DFT results

r²SCAN gives InIr2W [P4/mmm] a unit cell volume (4 atoms) of 63.22 Å³ and a volume per atom of 15.81 Å³. WC gives Ru5Si4Ti [P4/mmm] a unit cell volume of 128.7 Å³ and a number of atoms in the cell of 10. r²SCAN+rVV10 predicts that AgBr5CaIn2 [Cmc21] has a unit cell volume (36 atoms) of 1103 Å³. PBE+U predicts that Cu3I6O18V [P-1] has a cell volume V of 440.2 Å³, a number of atoms in the cell of 28 and a volume per atom of 15.72 Å³. r²SCAN gives Al2Cu2Hf2NiPd [P-4m2] a unit cell volume (Z = 1) of 118.7 Å³. PET-OMAD-S+D3(BJ) (machine-learned potential) gives BaSWO6 [P3] a unit cell volume (9 atoms) of 134.1 Å³ and a volume per atom of 14.91 Å³. r²SCAN+U gives O4TiV [C2221] a unit cell volume (24 atoms) of 269.8 Å³ and a volume per atom of 11.24 Å³. r²SCAN+rVV10 gives 1T-S2Ti a cell volume V of 57.67 Å³ and a number of atoms in the cell of 3. EAM (force field) gives AuCu2 [Fd-3m] a unit cell volume of 325.6 Å³, a number of formula units Z of 8 and a volume per atom of 13.57 Å³. revPBE predicts that rock-salt CTi [Fm-3m] has a volume of the unit cell (Z = 4) of 82.22 Å³. PET-MAD-S 1.6 (machine-learned potential) predicts that Rh12V3Zr [Im-3m] has a volume of the conventional unit cell of 443.5 Å³ and a number of formula units Z of 2. GGA-PBEsol predicts that ordered AlP0.5As0.5 [Pca21] has a unit cell volume of 315.4 Å³, a number of atoms in the cell of 16 and a volume per atom of 19.71 Å³. vdW-DF3-opt1 gives S2Se2Te2Zr3 [P3m1] a volume of the unit cell (Z = 1) of 228.6 Å³ and a volume per atom of 25.41 Å³. HISS gives CuSScSe [C2/m] a cell volume V (16 atoms) of 318.8 Å³. SCAN predicts that O9ReW2 [P-3m1] has a volume of the conventional unit cell of 162.5 Å³, a number of atoms in the cell of 12 and a volume per atom of 13.54 Å³. PET-OMat-S (machine-learned potential) gives LaNiSn [P63/mmc] a volume of the conventional unit cell (Z = 2) of 144.8 Å³.